DFT-r2SCAN gives tetragonal Au2In4Sn intermetallic (I4mm) (-3.6% uniaxial strain parallel to [001]) a near-Fermi-level density of states (DOS, window half-width ≈ 0.2 eV) of 0.423 states/eV per atom, an E(ε) − E(0) of 3.365 meV per atom and an axial stress under uniaxial loading (tensile positive) of -1.065 GPa. r²SCAN+rVV10 predicts that rhombohedral CuInXeBr4 (R-3m) has a net spin moment of 0.0 Bohr magnetons per atom. DFT-r2SCAN gives orthorhombic copper protactinium sulfide CuPaS3 (Cmcm) a 3d-projected electron count per Cu site in the occupied bands of 9.6, an occupied Cu 3d band center relative to the valence band maximum of -2.79 eV, a 6d-projected electron count per Pa site in the occupied bands of 2.7, a 5f-projected electron count per Pa site in the occupied bands of 1.6, an occupied Pa 5f band center relative to the valence band maximum of -2.36 eV and a 3p-projected electron count per S site in the occupied bands of 4.5. DFT-r2SCAN gives rhombohedral AgInSn2 intermetallic (R3m) a nearest-neighbour Ag–Sn distance of 2.90 Å and a nearest-neighbour Ag–In distance of 2.97 Å. r²SCAN+rVV10 gives monoclinic rubidium sodium indium iodide RbNa2In3I6 (C2/m) an E_above_hull of 54 meV per atom, an E_coh of 2.63 eV/atom, a theoretical density of 4.30 g/cm^3 and a spin-orbit-corrected formation energy per atom of -0.967 eV/atom. DFT-r2SCAN predicts that TaAs (I41md) has a theoretical density of 12.26 g/cm^3, an energy relative to competing phases of -53 meV per atom, an E_coh of 6.01 eV/atom and a density of states at the Fermi level of 0.04 per eV per atom. DFT-r2SCAN predicts that cubic MgNi4Zn intermetallic (F-43m) has an elastic modulus c11 of 227 GPa, an elastic modulus c12 of 121 GPa and an elastic modulus c44 of 78.4 GPa. r²SCAN+rVV10 predicts that monoclinic strontium carbide SrC3 (P21/c) has a theoretical density of 3.38 g/cm^3, an energy relative to competing phases of -6 meV per atom, an E_coh of 6.41 eV/atom and a density of states at the Fermi level of 0.12 per eV per atom. DFT-r2SCAN gives Nb6RhIr (Pm-3) an unscreened free-carrier plasma energy ħω_p of 3.94 eV, a lowest plasmon frequency of 14.11 eV, a plasmonic FOM (−Re ε/Im ε) at 633 nm of 0.14, a solar absorptance of an opaque sample of 33 %, a visible light transmittance of a 10 nm film of 11 % and an average imaginary part of the interband relative permittivity (800–2500 nm) of 67. DFT-r2SCAN predicts that a neutral Ag vacancy (site 2 of 4) in orthorhombic silver indium antimonide Ag6InSb (Pmm2) (cell size N_atoms = 32) has a near-Fermi-level density of states (DOS, window half-width ≈ 0.4 eV) of 0.284 states/eV per atom. r²SCAN+rVV10 gives trigonal calcium bismuth oxide Ca4Bi2O9 (P-3c1) a G-modulus of 51 GPa and a Young's modulus (Y) of 132 GPa. optB86b-vdW predicts that orthorhombic calcium scandium oxide Ca2ScO3 (Immm) has a near-Fermi-level density of states (DOS, window half-width ≈ 0.2 eV) of 0.280 states/eV per atom. BLYP gives tetragonal Mg6PtAg intermetallic (I4/mmm) an atomic volume of 20 Å3/atom. DFT-r2SCAN gives rhombohedral magnesium zinc selenide Mg2Zn3Se5 (R3m) a lowest zone-centre optic mode frequency (negative when imaginary) of 36.00 cm⁻¹, a one-third of the trace of the high-frequency dielectric tensor of 5.435, a static refractive index n(0) averaged over directions of 2.331 and a birefringence Δn (n_e − n_o) of -0.041. r²SCAN+rVV10 gives triclinic C8H14NO7V (P-1) a calculated E_g^dir of 2.31 eV. DFT-r2SCAN predicts that tetragonal Hf4Ru5Ga intermetallic (P4/mmm) has a Drude plasma energy ħΩ_p of 4.04 eV, a root-mean-square Fermi velocity of 7.26 ×10⁵ m/s, a ρ_0λ product of 22.9 ×10⁻¹⁶ Ω m², a minimum plasma frequency of 3.12 eV, a largest principal plasma frequency of 4.43 eV and a resistivity × MFP along the best axis of 19.5 ×10⁻¹⁶ Ω m². r²SCAN+rVV10 gives triclinic C22H18Cu4I4N4S2 (P-1) an elastic modulus c45 of 3.9 GPa, an elastic modulus c46 of 2.1 GPa and an elastic modulus c56 of 2.6 GPa. DFT-r2SCAN gives a (010)-oriented surface of orthorhombic La3Cu intermetallic (Cmcm) (La-terminated, with 2 La beneath) an isotropic part of the surface stress tensor (positive for tension) of 0.2 N/m. r²SCAN+U predicts that triclinic Mn2O(PO4) (P-1) has a Néel transition temperature of 43 K, a magnetic transition temperature (MFA) of 223 K, a Curie–Weiss temperature of 114 K, a magnon bandwidth W of 51 meV and a maximum magnon velocity of 3.7 km/s. DFT-r2SCAN gives Sr5Cu (Cm) a ρλ figure of merit along the worst transport axis of 92.1 ×10⁻¹⁶ Ω m² and a charge-current spin polarization P_j of 5 %. r²SCAN+D3(BJ) predicts that orthorhombic carbon ditelluride (Pbcn) (at 0.5 gigapascals) (remark: without LO-TO splitting) has a highest Γ-point phonon frequency of 1130 cm⁻¹. DFT-r2SCAN predicts that F at an interstitial site in monoclinic zirconia (remark: the host may rearrange around F_i(0); F_i can rearrange into a lower defect) has a charge-state transition level (0/−1) referenced to the VBM of 0.65 eV. GFN1-xTB (tight binding) gives rhombohedral Sn2GeSi2 (R-3m) ((0001) plane strained biaxially by +1.6%) an atomic volume of 27 Å3/atom. r²SCAN+rVV10 gives Fm-3m NbN(100) on P-4m2 Ga2AsP(100) [zincblende (110)] a shortest nearest-neighbour distance across the interface of 2.56 Å and a dipole potential step across the interface of -1.84 eV.